First-principles data

Q: What does RPBE give for a (131)-oriented HoNiGe$_3$ surface (No. 65)?
A: The DFT (RPBE) adsorption energy for N* is 0.18 eV.

Task: estimate the RPBE result for a (001)-oriented Er$_4$Ni$_3$Si surface (No. 25).
Answer: DFT (RPBE) adsorption energy for N* -0.95 eV